Calculated properties

crystal & case & theory & formation energy with Fermi level at valence band top (charge +1) [eV] & formation energy with Fermi level at valence band top (charge 0) [eV] & formation energy with Fermi level at valence band top (charge -1) [eV] & formation energy with Fermi level at valence band top (charge -2) [eV] \\
\hline
α-FeP₄ & N dopant on a P site (N_P), site 4e at 0.35 0.11 0.15, in the growth that favours it most & r2SCAN with HSE06 band edges & 1.17 & 1.75 & 3.46 & 6.13 \\